Calculated properties

formula, space group, system, theory, remark, result
Ba4BiS2, Cmcm, -, r2SCAN+rVV10, -, elastic stiffness constant C11 64.3 GPa; elastic stiffness constant C12 24.5 GPa; elastic stiffness constant C13 19.9 GPa; elastic stiffness constant C22 45.1 GPa; elastic stiffness constant C23 23.2 GPa; elastic stiffness constant C33 51.5 GPa
"crystalline TaVC2/HfO2, with 4.5 O/nm² at the interface", -, -, r2SCAN with HSE06 band edges, a learned potential made the glass; doubtful, p-type Schottky barrier height 4.043 eV
CsNaFeBr4, No. 2, -, r2SCAN+U+rVV10, -, m*h (23° off [110]) 4.8 m₀; m*h (18° off [1−10]) 6.1 m₀
NiAs-type ScTe, P63/mmc, "Hf substituting for Sc, 1 in 24", hybrid DFT (HSE06), -, density of electronic states g(E) within roughly 0.4 eV on either side of the Fermi level 0.537 states/eV per atom
Ba4Bi3ScO12, No. 229, -, DFT (r2SCAN), -, reflectance dip wavelength 410 nm; reflectance R(λ_dip) 12 %
Na2PuGeSe4, P2/m, -, r2SCAN+rVV10, -, modulus of the Pu atomic spin moment with SO coupling 4.01 μ_B
nitinol, No. 51, in the TiPd lattice, EAM (force field), -, lowest ω_opt(Γ) (< 0 if imaginary) 76.33 cm⁻¹
Ge3Sn4, No. 12, -, DFT (r2SCAN), -, minimum nearest-neighbour distance for Sn 2.824 Å
SrTeSe2, No. 6, "Br incorporated on the Se sublattice, Wyck. 2c, x/a = 0.51, y/b = 0.25, z/c = 0.14", r2SCAN+rVV10 with HSE06 band edges, -, (+1/0) defect level above the top of the valence band 0.93 eV; donor ionization energy (+1/0) 0.01 eV
BaCaPdAl, No. 160, -, r2SCAN+rVV10, -, modulus of elasticity in shear 6.4 GPa; Young's modulus (Y) 17.5 GPa; transverse contraction ratio 0.37; ρ_calc 3.89 g/cm3; inverse volume compressibility 22.0 GPa; A^U 3.4
AgGaGeSe4, I-4, -, r2SCAN+rVV10, -, formation enthalpy -0.4 eV per atom
SeOF2, P21/m, -, HSE06+D3, -, "calculated direct gap Eg,dir 5.760 eV"
Ga2Al2In3P7, No. 44, -, DFT-PBEsol, -, lowest ω_opt(Γ) (< 0 if imaginary) 52.43 cm⁻¹
Ca2Mg3Pt2Ga, No. 8, -, DFT (r2SCAN), -, elastic stiffness constant C11 74.9 GPa; elastic stiffness constant C12 36.3 GPa; elastic stiffness constant C13 31.9 GPa; elastic stiffness constant C22 92.3 GPa; elastic stiffness constant C23 56.3 GPa; elastic stiffness constant C33 89.4 GPa
trigonal Te, P3121, -, r2SCAN+rVV10, -, thermal pressure coefficient along the a axis at 300 K 1.2 MPa/K; thermal pressure coefficient along the b axis at 300 K 1.2 MPa/K; temperature derivative of thermal pressure in the c direction at 300 K 1.3 MPa/K
zinc rhodium oxide, No. 227, "O vacancy, under the most favorable growth conditions for the defect", r2SCAN with HSE06 band edges, -, defect formation energy at the valence band maximum (q = 0) 1.65 eV; defect formation energy at the valence band maximum (q = -1) 3.96 eV; defect formation energy at the valence band maximum (q = -2) 6.61 eV